Calculated properties

We ran r2SCAN on a-B₂₅Mn₇₅ (remark: a learned potential made the glass; this method failed its lab check) and found that its lattice thermal conductivity at 300 K is 0.80 W/(m·K). We ran r2SCAN on a-Fe₈₂B₁₀Co₈ (remark: a learned potential made the glass; this method failed its lab check) and found that its lattice thermal conductivity at 300 K is 1 W/(m·K). When amorphous Fe68B16Ni14Si2 is calculated with r2SCAN (remark: a learned potential made the glass; this method failed its lab check), the lattice thermal conductivity at 300 K is 0.97 W/(m·K).